First-principles data

orthorhombic As2Se3 (#62), Al-on-As substitution, Wyckoff position 4c at (0.37, 0.25, 0.96), growth conditions giving the defect its lowest formation energy by r2SCAN+rVV10 with HSE06 band edges (remark: further charges may be stable; The perfect crystal gains by a distortion that a defect or a carrier set off in another calculation, so it is probably unstable at 0 K, and these numbers are for the undistorted form) -> formation energy (E_F = E_g/2) 0.48 eV
monoclinic TlAgS2O8 (#12) by r²SCAN -> S 3p orbital occupancy per atom 1.2, barycentre of the filled part of the S 3p band referenced to the valence band edge E_v -7.16 eV, O 2p orbital occupancy per atom 4.8, barycentre of the filled part of the O 2p band referenced to the valence band edge E_v -4.04 eV
tetragonal TiK4S4 (#137) by r2SCAN+rVV10 -> electron effective mass m* 8.00 m_e
monoclinic Zn3MgO4 (#8) by r²SCAN -> volumetric mass density 5.00 g/cm3, energy above the lowest-energy combination of other phases 25 meV per atom, energy of cohesion 4.13 eV/atom
tetragonal AgCu3Mg4 (#123) by r²SCAN -> real part of the dielectric constant at a wavelength of 633 nm -18, imaginary part of the dielectric function at 633 nm 23
monoclinic Al2Sr3As4 (#15), n-type conduction by r2SCAN with spin–orbit coupling -> thermopower at 300 K for a doping level of 1e+18 cm⁻³ -491 uV/K, thermopower at 300 K for a doping level of 1e+19 cm⁻³ -298 uV/K, thermopower at 300 K for a doping level of 1e+20 cm⁻³ -140 uV/K, thermopower at 300 K for a doping level of 1e+21 cm⁻³ -67 uV/K
tetragonal Al4PtSi (#123) by r2SCAN+SOC -> volume 17 A^3/atom
LiMgPdSn-type AlNiCoMn by MS-PBEl -> formation energy from the elements -0.5 eV/atom
cubic AuPt4Tb (#216) by GGA-PBEsol -> volume 17 A^3/atom
orthorhombic TlK (#64), neutral vacancy on the K sublattice (next to 4 K and 6 Tl), Tl-rich environment, 24 atoms per supercell by AM05 (remark: doubtful: it includes the strain energy of another functional's geometry) -> formation energy 0.7 eV
triclinic Cr8FeMg3O16 (#1) by r2SCAN+U -> m_e* at 4° from a 1.4 m_e, effective electron mass at 11° to the b* axis 5.1 m_e, m_e* (⊥ ab) 12 m_e
hexagonal Ga6ZnON6(11-20) surface (#173) by r²SCAN -> surface IP 5.8 eV
Sc3AgGa3 (C2/m) by r²SCAN -> electric field gradient V_zz at Ag 6.50 ×10²¹ V/m², EFG asymmetry parameter η at the Ag site 0.38
tetragonal BiY2 (#129) by r2SCAN+rVV10 -> single-crystal elastic constant C11 94.9 GPa, single-crystal elastic constant C12 45.1 GPa, single-crystal elastic constant C13 32.0 GPa, single-crystal elastic constant C33 140 GPa, single-crystal elastic constant C44 32.2 GPa, single-crystal elastic constant C66 48.4 GPa
a-Fe64Hf9B27 (at.%) by r²SCAN (remark: a learned potential made the glass) -> constant-volume specific heat (harmonic approximation, 100 K) 0.192 J g⁻¹ K⁻¹, constant-volume specific heat (harmonic approximation, 150 K) 0.272 J g⁻¹ K⁻¹, constant-volume specific heat (harmonic approximation, 200 K) 0.323 J g⁻¹ K⁻¹, constant-volume specific heat (harmonic approximation, 250 K) 0.357 J g⁻¹ K⁻¹, constant-volume specific heat (harmonic approximation, 300 K) 0.380 J g⁻¹ K⁻¹, constant-volume specific heat (harmonic approximation, 400 K) 0.407 J g⁻¹ K⁻¹
monoclinic Ga2Pd4Y2La (#12) by r²SCAN -> average Bader volume per La atom 22.4 Å3, average Bader volume per Y atom 16.5 Å3, average Bader volume per Pd atom 23.3 Å3, average Bader volume per Ga atom 19.4 Å3